First-principles data

| formula | space group | case | method | γ [mJ/(mol K²)] |
|---|---|---|---|---|
| HfCr6P4 | P-6m2 | - | PBEsol+DMFT | 35.08 |
| KBaRu2O6 | Pmmm | on the lattice of KBaTi2O6 | PBEsol+DMFT | 64.93 |
| Co3NiPt4 | P1 | - | PBEsol+DMFT | 145.76 |
| HfIrCoIn | F-43m | (110) slab, 4.5 Å film | PBEsol+DMFT | 6.804 |
| Zr2CoNi | P21/m | - | PBEsol+DMFT | 9.656 |
| HfTi2IrAu2Al3 | Amm2 | - | PBEsol+DMFT | 15.309 |
| Hf8Cr | I4/mmm | - | PBEsol+DMFT | 39.447 |
| L12 TiAl3 | Pm-3m | - | PBEsol+DMFT | 5.776 |